Ni2Pd6Zn (Fmmm, #69); r²SCAN + SOC; Ni orbital moment for magnetization along the a axis: 0.078 μB
Y2S3 (Pnma), F on S's site, site 4c at 0.27 0.25 0.19; DD-RSH-CAM; (+/0) CTL above the VBM: 1.64 eV; (+/0) CTL below the CBM: 0.02 eV
KBiCl4 (C2/c, #15); r²SCAN+rVV10; ⟨q_Bader⟩(K): 0.87 e; ⟨q_Bader⟩(Bi): 1.74 e; ⟨q_Bader⟩(Cl): -0.65 e
BaSr3Ti4O12 (I4mm, #107); r²SCAN; orientationally averaged clamped-ion permittivity: 5.50; average polar optical phonon energy ħω_po: 83 meV; average phonon energy: 40 meV
YbPo (Fm-3m, #225); r²SCAN; ρ: 9.40 g cm⁻³; cohesive energy of the solid: 3.60 eV per atom; N(E_F): 0.21 per eV per atom
Ba3SrSi2 (Pmc21, #26); r²SCAN; high-frequency dielectric constant: 15.2; ionic dielectric constant ε_ion: 14.9; refr. index: 3.90; birefringence magnitude: 0.141; below-gap reflectance: 0.350; electronic polarizability α_e: 44.3 Å³ per formula unit
HgZn3Te4 (I-42m, #121); HSE; calculated energy gap: 1.55 eV
Cd3Hg3S4Te2 (P3m1, #156), Te-site As (site 1 of 2), 1 in 6; LDA (remark: doubtful: it includes the strain energy of another functional's geometry); substitution energy E_sub: 0.55 eV
RuAs4 (P21/c, #14); HSE; calculated energy gap: 0.73 eV
Ag2Mg2SeO6 (C2/m, #12); r²SCAN; electron DOS effective mass: 0.55 m_0; N_c at 300 K: 1e+19 per cm³; ΔE to next CB: 2.72 eV; valence-band hole effective mass: 2.0 m_0; hole DOS effective mass: 2.9 m_0; effective DOS N_v (T = 300 K): 1.3e+20 per cm³
Ba3Er2P4S16 (Pbcn, #60); HSE (remark: 4f levels left out); calculated energy gap: 3.47 eV
Co2HfGa (P4/mmm, #123), -1.5% biaxial strain in the (001) plane; r²SCAN-L; volume per atom: 13.3 Å3/atom